Computed values

r2SCAN+rVV10 predicts that Bi2O2Se [C2/c] has a dE_g/dP of -72.1 meV/GPa, a theoretical bandgap volume deformation potential αV of 3.96 eV, a theoretical rate of change of the minimum vertical gap with the natural logarithm of volume of 2.34 eV and a hydrostatic bulk modulus of 54.9 GPa. DFT (r2SCAN) gives AlYCO [#186] a refractive index for light polarized perpendicular to the c axis of 2.703 and a refractive index nc (E ∥ c) of 2.359. DFT (PBEsol) predicts that TaTi4C4 [#87] has an electronic DOS in a window of about ±0.2 eV centered on the Fermi energy of 0.410 states/eV per atom, an arithmetic mean of the Voigt and Reuss shear moduli of 163.1 GPa, a Hill-averaged Young's modulus of 396.5 GPa, a stiffness matrix element C11 of 487.9 GPa, a stiffness matrix element C12 of 95.67 GPa and a stiffness matrix element C13 of 108.9 GPa. DFT (r2SCAN) predicts that Al2MnV3 [#99] has an electric field gradient Vzz at Mn of -1.23 ×10²¹ V/m², an asymmetry parameter of the electric field gradient at Mn of 0.00, a size of the Mn NMR quadrupolar coupling CQ of 9.83 MHz and a highest Mn NQR frequency of 2.95 MHz. r2SCAN+rVV10 with HSE06 band edges gives a S antisite on the Se site in ordered SrSe0.75S0.25 [#166] (Wyckoff position 6c at (0, 0, 0.25), growth conditions giving the defect its lowest formation energy) an E_form at the VBM (q = 0) of 0.06 eV. GW (G₀W₀@r2SCAN) predicts that PtCoF6 [#148] has a theoretical min. direct gap of 3.16 eV, a theoretical band-gap energy (incl. SOC) of 2.88 eV, a separation of the spin-resolved valence band edges Ev↑ and Ev↓ of 1.47 eV, an energy separation between the spin-up and spin-down conduction band minima of 0.05 eV, a quasiparticle weight at the valence band maximum of 0.59 and a quasiparticle weight at the conduction band minimum of 0.68. hybrid DFT (HSE06) gives VGa2NaO6 [#15] a theoretical min. direct gap of 4.40 eV and a theoretical band-gap energy (incl. SOC) of 4.37 eV. r2SCAN+rVV10 gives a film of Ir(001) on VSi2(11−21) an equilibrium interface separation deq of 1.58 Å. DFT (r2SCAN) predicts that Zr6Co23 [Fm-3m] has a one-dimensional r.m.s. amplitude of vibration of zirconium atoms at 0 K of 0.037 Å and a one-dimensional r.m.s. amplitude of vibration of cobalt atoms at 0 K of 0.039 Å. DFT (r2SCAN) predicts that Ti3Se3S [#176] has an absorption cross section per particle volume (C_abs/V) for a small sphere immersed in water, 400 to 700 nm of 21 μm²/μm³ and an absorption cross section per particle volume (C_abs/V) for a small sphere immersed in water, 700 to 1350 nm of 10 μm²/μm³. r2SCAN + spin-orbit coupling gives In2CuPS2 [#119] (remark: The undoped crystal's own electrons and holes change the coefficient by 10 μV/K or more up to 10¹⁸ per cm³ at 300 K, up to 10¹⁹ at 600 K and up to 10²⁰ at 900 K, and the second set's often at heavier doping and lower temperature too. Those values, of which some even have their sign reversed, hang on the gap, and on giving electrons and holes the same relaxation time. r2SCAN usually makes a gap too narrow. HSE06 gives these bands a gap of 0.97 eV) an a-axis electrical conductivity per relaxation time σ/τ of the undoped material at 300 K of 0.024 ×10¹⁸ per Ω m s, an a-axis electrical conductivity per relaxation time σ/τ of the undoped material at 600 K of 0.48 ×10¹⁸ per Ω m s, an a-axis electrical conductivity per relaxation time σ/τ of the undoped material at 900 K of 1.6 ×10¹⁸ per Ω m s, a σcc/τ at zero doping and T = 600 K of 0.58 ×10¹⁸ per Ω m s and a σcc/τ at zero doping and T = 900 K of 1.8 ×10¹⁸ per Ω m s. DFT (r2SCAN) predicts that fergusonite holmium niobate (T = 600 K) has a frequency at which the normalised accumulated lattice thermal conductivity reaches 50% of 74 cm-1 and a frequency at which the normalised accumulated lattice thermal conductivity reaches 90% of 388 cm-1. r2SCAN+rVV10 gives C11H16N2O2SiW [#2] a formation energy from the elements of -0.16 eV per atom. hybrid DFT (HSE06) predicts that iridium diboride (IrB2) [#59] has a theoretical band-gap energy of 0.00 eV. r2SCAN+rVV10 gives R-3m BaTiF6(10-10) on Pbcn BiVO4(010) an ideal work of separation (W_sep) of 0.47 J/m², a closest atomic contact across the interface of 2.55 Å and an interface dipole (ID) of -0.25 eV. DFT (r2SCAN) predicts that AlIrY2 [#11] has a stiffness coefficient c44 of 43.8 GPa, a stiffness coefficient c55 of 20.9 GPa, a stiffness coefficient c66 of 36.8 GPa, a stiffness coefficient c15 of -0.4 GPa, a stiffness coefficient c25 of 2.6 GPa and a stiffness coefficient c35 of 1.6 GPa.